According to vdW-DF-C09, the tantalum niobium nitride TaNbN2 in P-6m2 has an E_f of -1.62 eV per atom.

At the r²SCAN+rVV10 level, RuOCl2·2H2O in C2/m shows a theoretical density of 3.12 g/cm3 and an E_coh per atom of 3.76 eV per atom.

At the r²SCAN+rVV10 level, the strontium calcium sulfide SrCa3S4 in Pm-3m shows a magnetization M of 0.00 μB per atom.

At the r²SCAN+U level, the calcium copper manganese oxide CaCu2MnO6 in C2/m shows an E_f of -1.61 eV per atom.

At the r2SCAN meta-GGA level, the Rh-Ir-Al compound RhIrAl2 in Fm-3m shows a ρph(300 K) along the best-conducting direction (r2SCAN) of 5.07 μΩ cm, a maximum-to-minimum directional resistivity ratio from the r²SCAN functional of 1, a phonon-limited resistivity at 77 K from the Ziman formula (r2SCAN) of 0.64 μΩ cm, a phonon-limited (1/ρ)(dρ/dT) at T = 300 K from r2SCAN of 0.39 % per K, a Drude relaxation time at 300 K (r2SCAN) of 43.5 fs and an intraband plasma energy at the r2SCAN level of 4.71 eV.

At the DFT (PBEsol) level, InAlN2 in R3m shows a bulk modulus B0 of 162 GPa.

At the DFT-LDA level, antiperovskite MgCNi3 (-3% biaxial strain parallel to (001)) shows a density of states within about 0.2 eV of the Fermi energy of 0.802 states/eV per atom, an energy relative to the unstrained structure of 27.23 meV per atom and a half-trace of the in-plane stress tensor (compression negative) of -14.71 GPa.

At the PET-MAD-S 1.6 (machine-learned potential) level, GaBAs2 in P-4m2 (+2% biaxial strain parallel to (001)) shows a lattice thermal conductivity at 300 K, averaged over x, y and z of 55.64 W/m·K, a 300 K lattice thermal conductivity (LTC) transverse to the c axis of 61.11 W/m·K, a lattice thermal conductivity in the c direction at 300 K of 44.68 W/m·K and an isotopically pure lattice thermal conductivity κ_pure at 300 K, averaged over x, y and z of 58.84 W/m·K.